DFT results

orthorhombic CsNaTiO3 (Cmcm, No. 63), p-type carriers by r2SCAN+SOC → thermoelectric power (TEP) at 600 K with doping of 1e+18 per cubic centimetre 786 μV/K, thermoelectric power (TEP) at 600 K with doping of 1e+19 per cubic centimetre 587 μV/K, thermoelectric power (TEP) at 600 K with doping of 1e+20 per cubic centimetre 389 μV/K, thermoelectric power (TEP) at 600 K with doping of 1e+21 per cubic centimetre 194 μV/K
hexagonal BaZnGe (P63/mmc, No. 194), p-type carriers by HSE06+SOC → thermoelectric power (TEP) at 600 K with doping of 1e+18 per cubic centimetre -2 μV/K, thermoelectric power (TEP) at 600 K with doping of 1e+19 per cubic centimetre -2 μV/K, thermoelectric power (TEP) at 600 K with doping of 1e+21 per cubic centimetre 26 μV/K
scotlandite (PbSO3), conduction electrons by r2SCAN+SOC → thermoelectric power (TEP) at 600 K with doping of 1e+18 per cubic centimetre -698 μV/K, thermoelectric power (TEP) at 600 K with doping of 1e+19 per cubic centimetre -500 μV/K, thermoelectric power (TEP) at 600 K with doping of 1e+20 per cubic centimetre -308 μV/K, thermoelectric power (TEP) at 600 K with doping of 1e+21 per cubic centimetre -143 μV/K
monoclinic Ba3AsN (C2/m, No. 12), conduction electrons by r2SCAN+SOC → thermoelectric power (TEP) at 600 K with doping of 1e+18 per cubic centimetre -580 μV/K, thermoelectric power (TEP) at 600 K with doping of 1e+19 per cubic centimetre -384 μV/K, thermoelectric power (TEP) at 600 K with doping of 1e+20 per cubic centimetre -209 μV/K, thermoelectric power (TEP) at 600 K with doping of 1e+21 per cubic centimetre -88 μV/K
monoclinic Sn5TeS4 (C2/m, No. 12), conduction electrons by HSE06+SOC → thermoelectric power (TEP) at 600 K with doping of 1e+18 per cubic centimetre -2 μV/K, thermoelectric power (TEP) at 600 K with doping of 1e+19 per cubic centimetre -77 μV/K, thermoelectric power (TEP) at 600 K with doping of 1e+20 per cubic centimetre -128 μV/K
trigonal GaGeO3 (P-31m, No. 162), conduction electrons by HSE06+SOC → thermoelectric power (TEP) at 600 K with doping of 1e+18 per cubic centimetre -430 μV/K, thermoelectric power (TEP) at 600 K with doping of 1e+19 per cubic centimetre -237 μV/K, thermoelectric power (TEP) at 600 K with doping of 1e+20 per cubic centimetre -84 μV/K
NbRuSb half-Heusler, conduction electrons by HSE06+SOC → thermoelectric power (TEP) at 600 K with doping of 1e+18 per cubic centimetre -536 μV/K, thermoelectric power (TEP) at 600 K with doping of 1e+19 per cubic centimetre -340 μV/K, thermoelectric power (TEP) at 600 K with doping of 1e+20 per cubic centimetre -160 μV/K, thermoelectric power (TEP) at 600 K with doping of 1e+21 per cubic centimetre -73 μV/K
trigonal Ge3Te2Se (P-3m1, No. 164), conduction electrons by HSE06+SOC → thermoelectric power (TEP) at 600 K with doping of 1e+19 per cubic centimetre -418 μV/K, thermoelectric power (TEP) at 600 K with doping of 1e+20 per cubic centimetre -268 μV/K, thermoelectric power (TEP) at 600 K with doping of 1e+21 per cubic centimetre -144 μV/K